Simulation summary

r2SCAN meta-GGA predicts that CaLaCo2Ni6B2 (Cmmm) has a bulk modulus B of 137 GPa.
r2SCAN meta-GGA predicts that orthorhombic Sb(BF4)F4 (Cmcm, orthorhombic) has a bulk modulus B of 8 GPa.
DFT (PBEsol) gives orthorhombic CaPdGa2Si (Imm2, orthorhombic) a bulk modulus B of 89 GPa.
r2SCAN meta-GGA gives SrCuGe2 (Cmcm) a bulk modulus B of 67 GPa.
r2SCAN meta-GGA predicts that orthorhombic LaNiZn3 (Cmcm, orthorhombic) has a bulk modulus B of 81 GPa.
r2SCAN meta-GGA gives trigonal LaScPt2Sn2 (P-3m1, trigonal) a bulk modulus B of 106 GPa.
r2SCAN+U predicts that rhombohedral Sr3La2CoFe4O15 (R-3m, rhombohedral) has a bulk modulus B of 174 GPa.
r2SCAN meta-GGA gives hexagonal HfS (P6_3/mmc, hexagonal) a bulk modulus B of 158 GPa.
r2SCAN meta-GGA predicts that Cu2O (I41/amd) has a bulk modulus B of 96 GPa. Measurements on Cu2O (cuprite, Pn-3m) find a bulk modulus of 110 GPa (300 K, adiabatic).
r2SCAN meta-GGA gives tetragonal Ca2Pd4Sn3Ge (P-4m2, tetragonal) a bulk modulus B of 86 GPa.
r2SCAN+rVV10 gives monoclinic KPrSiS4 (P2_1, monoclinic) a bulk modulus B of 27 GPa.
r2SCAN meta-GGA predicts that tetragonal TiV2Pt9 (P4/mmm, tetragonal) has a bulk modulus B of 252 GPa.
r2SCAN meta-GGA gives rhombohedral Sc2AlCrS6 (R3, rhombohedral) a bulk modulus B of 92 GPa.
r2SCAN meta-GGA gives orthorhombic CaY3Se4 (Cmmm, orthorhombic) a bulk modulus B of 76 GPa.
r2SCAN+rVV10 predicts that triclinic Li3Se4 (P-1, triclinic) has a bulk modulus B of 26 GPa.
r2SCAN+U gives orthorhombic CrO (Cccm, orthorhombic) a bulk modulus B of 151 GPa.
r2SCAN+rVV10 predicts that monoclinic C9H8Br2O3 (P2_1, monoclinic) has a bulk modulus B of 16 GPa.
DFT (PBEsol) gives tetragonal Hf2FeRh (P4/mmm, tetragonal) a bulk modulus B of 185 GPa.
r2SCAN+U predicts that monoclinic YMnF7 (P2_1/c, monoclinic) has a bulk modulus B of 62 GPa.
SevenNet-l3i5 (machine-learned potential) gives hexagonal Ti2ON (P-62m, hexagonal) (1/1 SL) a bulk modulus B of 172 GPa.
r2SCAN+rVV10 predicts that orthorhombic LiSi2N3 (Cmc2_1, orthorhombic) has a bulk modulus B of 171 GPa.
r2SCAN+rVV10 gives hexagonal LaPdTe (P-6m2, hexagonal) a bulk modulus B of 87 GPa.
r2SCAN meta-GGA predicts that orthorhombic PdIr3O8 (Cmmm, orthorhombic) has a bulk modulus B of 262 GPa.
r2SCAN meta-GGA gives TaNbO4 (Cmmm) a bulk modulus B of 261 GPa.
HSE06 hybrid DFT gives rhombohedral Ba3Ca3AsP5 (R3, rhombohedral) a bulk modulus B of 46 GPa.
r2SCAN+rVV10 predicts that Ag(S8)2(AsF6) (C2/c) has a bulk modulus B of 14 GPa.
r2SCAN meta-GGA predicts that tetragonal CoPt6Zn (P4/mmm, tetragonal) has a bulk modulus B of 241 GPa.
PET-OMat-S (machine-learned potential) predicts that rhombohedral AgSiAs (R3m, rhombohedral) has a bulk modulus B of 56 GPa.
r2SCAN+U predicts that Mg14NiAlO16 (Pmmm) has a bulk modulus B of 168 GPa.
r2SCAN meta-GGA gives Co3Ni2Al3 (P4/mmm) a bulk modulus B of 178 GPa.
r2SCAN meta-GGA gives Ni5Zn4Ga (P4/mmm) a bulk modulus B of 171 GPa.
GAM predicts that monoclinic InGaAl4P2Sb4 (Cm, monoclinic) has a bulk modulus B of 50 GPa.